MgMnF4 [P2_1/c], at 300 K; r2SCAN+U; phonon frequency at 50% of cumulative κ_lat (grain size 100 nm): 101 1/cm; phonon frequency at 90% of cumulative κ_lat (grain size 100 nm): 269 1/cm
NbPtGa [F-43m], at 600 K; DFT (r2SCAN); phonon frequency at 50% of cumulative κ_lat (grain size 100 nm): 91 1/cm; phonon frequency at 90% of cumulative κ_lat (grain size 100 nm): 169 1/cm
MgTa2O6 [Pmn21], at 600 K; DFT (r2SCAN); phonon frequency at 50% of cumulative κ_lat (grain size 100 nm): 84 1/cm; phonon frequency at 90% of cumulative κ_lat (grain size 100 nm): 213 1/cm
LuCuO3 [Pnma], at 300 K; DFT (r2SCAN); phonon frequency at 50% of cumulative κ_lat (grain size 100 nm): 82 1/cm; phonon frequency at 90% of cumulative κ_lat (grain size 100 nm): 343 1/cm
CsTe2O6 [R-3m], at 600 K; DFT (r2SCAN); phonon frequency at 50% of cumulative κ_lat (grain size 100 nm): 81 1/cm; phonon frequency at 90% of cumulative κ_lat (grain size 100 nm): 444 1/cm
AgMgInSe3 [Cm], at 300 K; r2SCAN+rVV10; phonon frequency at 50% of cumulative κ_lat (grain size 100 nm): 43 1/cm; phonon frequency at 90% of cumulative κ_lat (grain size 100 nm): 104 1/cm
ZnBeS2 [Pna21], at 600 K; DFT (r2SCAN); phonon frequency at 50% of cumulative κ_lat (grain size 100 nm): 70 1/cm; phonon frequency at 90% of cumulative κ_lat (grain size 100 nm): 141 1/cm
guyanaite (chromium oxide hydroxide) [Pmn2_1], at 300 K; r2SCAN+U; phonon frequency at 50% of cumulative κ_lat (grain size 100 nm): 175 1/cm; phonon frequency at 90% of cumulative κ_lat (grain size 100 nm): 277 1/cm
nickel thiophosphate (NiPS3) [C2/m], at 300 K; r2SCAN+rVV10; phonon frequency at 50% of cumulative κ_lat (grain size 100 nm): 74 1/cm; phonon frequency at 90% of cumulative κ_lat (grain size 100 nm): 140 1/cm
lithium metagermanate (Li2GeO3) [Cmc2_1], at 600 K; DFT (r2SCAN); phonon frequency at 50% of cumulative κ_lat (grain size 100 nm): 97 1/cm; phonon frequency at 90% of cumulative κ_lat (grain size 100 nm): 307 1/cm
Na2YbGeO4 [I-42m], at 300 K; DFT (r2SCAN); phonon frequency at 50% of cumulative κ_lat (grain size 100 nm): 65 1/cm; phonon frequency at 90% of cumulative κ_lat (grain size 100 nm): 185 1/cm
FeAs3O9 [Cc], at 600 K; r2SCAN+U; phonon frequency at 50% of cumulative κ_lat (grain size 100 nm): 44 1/cm; phonon frequency at 90% of cumulative κ_lat (grain size 100 nm): 192 1/cm
ordered Mg0.25Zn0.75S [P-43m], at 300 K; DFT (r2SCAN); phonon frequency at 50% of cumulative κ_lat (grain size 100 nm): 65 1/cm; phonon frequency at 90% of cumulative κ_lat (grain size 100 nm): 131 1/cm
Sr2AlGeP [P2_1/m], at 600 K; r2SCAN+rVV10; phonon frequency at 50% of cumulative κ_lat (grain size 100 nm): 57 1/cm; phonon frequency at 90% of cumulative κ_lat (grain size 100 nm): 123 1/cm
MnPSe3 [C2/m], at 600 K; r2SCAN+rVV10; phonon frequency at 50% of cumulative κ_lat (grain size 100 nm): 41 1/cm; phonon frequency at 90% of cumulative κ_lat (grain size 100 nm): 87 1/cm
SrFe2(P2O7)2 [P-1], at 600 K; r2SCAN+U; phonon frequency at 50% of cumulative κ_lat (grain size 100 nm): 95 1/cm; phonon frequency at 90% of cumulative κ_lat (grain size 100 nm): 405 1/cm
α-indium(III) iodate, at 600 K; DFT (r2SCAN); phonon frequency at 50% of cumulative κ_lat (grain size 100 nm): 30 1/cm; phonon frequency at 90% of cumulative κ_lat (grain size 100 nm): 217 1/cm
RbDyO2 [R-3m], at 600 K; DFT (r2SCAN); phonon frequency at 50% of cumulative κ_lat (grain size 100 nm): 90 1/cm; phonon frequency at 90% of cumulative κ_lat (grain size 100 nm): 179 1/cm
K2Al(SO4)F3 [Pbcn], at 300 K; DFT (r2SCAN); phonon frequency at 90% of cumulative κ_lat (grain size 100 nm): 481 1/cm
Ba2Ca2Sb2O [I4/mmm], at 300 K; r2SCAN+rVV10; phonon frequency at 50% of cumulative κ_lat (grain size 100 nm): 60 1/cm; phonon frequency at 90% of cumulative κ_lat (grain size 100 nm): 185 1/cm
Ba4In2Se2S5 [P4/mbm], at 300 K; r2SCAN+rVV10; phonon frequency at 50% of cumulative κ_lat (grain size 100 nm): 40 1/cm; phonon frequency at 90% of cumulative κ_lat (grain size 100 nm): 99 1/cm
Ba4HfAs4 [P4_2/nmc], at 300 K; r2SCAN+rVV10; phonon frequency at 50% of cumulative κ_lat (grain size 100 nm): 34 1/cm; phonon frequency at 90% of cumulative κ_lat (grain size 100 nm): 81 1/cm
Al2V2O7 [C2/c], at 600 K; r2SCAN+U; phonon frequency at 50% of cumulative κ_lat (grain size 100 nm): 121 1/cm; phonon frequency at 90% of cumulative κ_lat (grain size 100 nm): 493 1/cm
CaCd2As2 [P-3m1], at 300 K; DFT (r2SCAN); phonon frequency at 50% of cumulative κ_lat (grain size 100 nm): 47 1/cm; phonon frequency at 90% of cumulative κ_lat (grain size 100 nm): 145 1/cm